Calculated properties

[r²SCAN] BaNb4O5F [P4/mmm, No. 123]: unit cell volume = 146.6 Å³, number of atoms in the cell = 11
[r²SCAN] Y17Zr20N40 [R-3m, No. 166]: unit cell volume (hexagonal axes) = 3160 Å³, number of atoms in the cell = 231
[GGA-PBE] BaLuCuSe3 [Cmcm]: unit cell volume = 612.7 Å³, number of formula units Z = 4
[PBE+D4] Al6As3Sb2P [Cm, No. 8]: unit cell volume = 584.6 Å³, number of atoms in the cell = 24, volume per atom = 24.36 Å³
[GGA-PBEsol] PdCu2Sn4 [R-3m]: unit cell volume (hexagonal axes) = 420.9 Å³, number of atoms in the cell = 21, volume per atom = 20.04 Å³
[LDA] Lu [P6_3/mmc, No. 194]: unit cell volume = 52.05 Å³, number of atoms in the cell = 2, volume per atom = 26.02 Å³
[WC] KMgSb [P4/nmm, No. 129]: unit cell volume (6 atoms) = 187.1 Å³, volume per atom = 31.18 Å³
[GGA-PBEsol] HfTiCu2Ge2 [I4mm, No. 107]: unit cell volume = 179.4 Å³, number of formula units Z = 2